Formula  Symmetry  Theory  Result
zircon-type AmSiO4  -  r²SCAN  crystallographic density D_x 7.40 g/cm³; energy relative to the most stable decomposition products 90 meV/atom; cohesive energy (E_coh) 6.02 eV atom⁻¹
Ni3ZrO5  P4/mmm  r2SCAN+U  crystallographic density D_x 6.58 g/cm³; energy relative to the most stable decomposition products 372 meV/atom; density of states at the Fermi level 0.40 per eV per atom